r²SCAN gives ordered CuGaSe₁.₅S₀.₅ (C2) a mean Cu Bader volume of 14.8 Å³, a mean Ga Bader volume of 14.2 Å³, a mean Se Bader volume of 28.3 Å³ and a mean S Bader volume of 24.7 Å³.

r²SCAN predicts that V₄Rh₅Sb₅ (I-4) has a mean V Bader volume of 11.3 Å³, a mean Rh Bader volume of 20.9 Å³ and a mean Sb Bader volume of 23.9 Å³.

r²SCAN gives Zr₂VPtN (P4/mmm) a mean Zr Bader volume of 13.1 Å³, a mean V Bader volume of 11.8 Å³, a mean Pt Bader volume of 29.0 Å³ and a mean N Bader volume of 11.0 Å³.

r²SCAN gives Y₃Ni₄Ga₄ (Immm) a mean Y Bader volume of 15.5 Å³, a mean Ni Bader volume of 17.4 Å³ and a mean Ga Bader volume of 19.1 Å³.

r2SCAN+rVV10 gives C₁₀H₁₂N₂O₅ (P2₁) a mean C Bader volume of 6.9 Å³, a mean H Bader volume of 4.9 Å³, a mean O Bader volume of 15.9 Å³ and a mean N Bader volume of 12.5 Å³.

r2SCAN+rVV10 gives K₂BiInS₄ (P2/m) a mean K Bader volume of 20.8 Å³, a mean Bi Bader volume of 21.7 Å³, a mean In Bader volume of 15.9 Å³ and a mean S Bader volume of 30.8 Å³.

r²SCAN predicts that In3Sn (Fm-3m) has a mean In Bader volume of 26.1 Å³ and a mean Sn Bader volume of 29.4 Å³.

r2SCAN+rVV10 predicts that Rb₃NbBr₆ (P2₁/c) has a mean Rb Bader volume of 29.0 Å³, a mean Nb Bader volume of 15.3 Å³ and a mean Br Bader volume of 41.9 Å³.

r2SCAN+rVV10 gives ordered FrI₀.₄Cl₀.₆ (C2/m) a mean Fr Bader volume of 46.0 Å³, a mean I Bader volume of 62.3 Å³ and a mean Cl Bader volume of 39.7 Å³.

r2SCAN+U+rVV10 gives RbCaMn₂I₈ (P-3) a mean Rb Bader volume of 35.0 Å³, a mean Ca Bader volume of 14.4 Å³, a mean Mn Bader volume of 16.1 Å³ and a mean I Bader volume of 51.5 Å³.

r²SCAN gives Zr₇Ni₃ (P6₃mc) a mean Zr Bader volume of 18.4 Å³ and a mean Ni Bader volume of 22.2 Å³.

r2SCAN+rVV10 predicts that C₁₀H₈N₂S₂ (P2₁/c) has a mean C Bader volume of 9.6 Å³, a mean H Bader volume of 6.4 Å³, a mean N Bader volume of 15.8 Å³ and a mean S Bader volume of 25.7 Å³.